Computed values

CaTe3O8 [No. 15], Cl_{O}, 8f (0.1, 0.24, 0.12); DD-RSH-CAM; charge-state transition level (+/-) referenced to the VBM 3.15 eV; charge-state transition level (+/-) under the CBM 1.52 eV
Ga3AlN3Sb [No. 8], -1.2% equibiaxial strain in (001); r2SCAN meta-GGA; lowest optical phonon frequency at Γ (imaginary shown as negative) 116.6 cm^-1
Li2SrGeSe4 [No. 121]; r2SCAN meta-GGA; distance to the convex hull 0.0 meV/atom; cohesive energy of the solid 3.67 eV atom⁻¹; density ρ 4.19 g/cm^3
NiPtTe10 [No. 12]; r2SCAN meta-GGA; DOS near E_F (about ±0.4 eV) 0.379 states/eV per atom
I4/mcm CuAl2(110) on Im-3m W(110); r²SCAN+rVV10; work of separation per unit area 4.17 J m⁻²; minimum distance across the interface d_min 2.61 angstrom; junction contact potential -0.520 eV
Ca2La2Pd15 [No. 166]; r2SCAN meta-GGA; Pd–Pd nearest-neighbor distance 2.63 angstrom; shortest Ca–Pd bond length 2.80 angstrom; shortest La–Pd bond length 3.19 angstrom
R-3m Ti8C5(01-12) on Fm-3m MgO(100), fit 2; r²SCAN+rVV10; minimum distance across the interface d_min 2.18 angstrom
La3Ni3Sb4 [No. 220]; r2SCAN meta-GGA; mean Bader effective charge Q_B of La 1.47 e; mean Bader effective charge Q_B of Ni -0.49 e; mean Bader effective charge Q_B of Sb -0.73 e
ZnAl [No. 129], V_{Zn}^{0}, periodic cell with 32 atoms; HLE17 (remark: doubtful); DOS near E_F (about ±0.4 eV) 0.375 states/eV per atom
Mg6In5 [No. 65]; r2SCAN meta-GGA; K_0 42 GPa
alpha-aluminium oxide, Zr_{Al}–Hf_{Al}; HSE06 hybrid DFT (remark: some electrons of Hf_Al–Zr_Al(-3) may be the host's own; some electrons of Hf_Al(-2) may be the host's own); binding energy for Hf_{Al}^{2-} + Zr_{Al}^{-} ⇌ (Hf_{Al}-Zr_{Al})^{3-} (energy released on pairing) 1.81 eV
FeTi2O2(PO4)2 [No. 14], V_{Fe}^{0}, Fe-rich; r²SCAN+U; E_form 2.7 eV
Ba2CrO4 [Pnma], (101) surface, ending in 2 O over Ba; r²SCAN+U; change in distance of the outermost O atoms from the slab midplane on relaxation -0.20 angstrom
BaGe7N10 [No. 7]; r2SCAN meta-GGA; distance to the convex hull 29 meV/atom; cohesive energy of the solid 4.57 eV atom⁻¹; density ρ 5.21 g/cm^3
paraelectric SbSI [Pnma]; r²SCAN+rVV10 shifted to the HSE06 gap; refractive index for 589 nm light polarised parallel to the a-axis 3.06; refractive index along the b axis at 589 nm 4.04; refractive index along the c axis at 589 nm 3.71 [experiment: SbSI (phase not stated): refractive index 3.8 (greatest principal value)]
W3S5Se [No. 156]; GFN1-xTB (tight binding) (remark: doubtful: it relaxed to a cell whose proportions differ from the given one's by over 8%); cell volume per atom 17 Å³/atom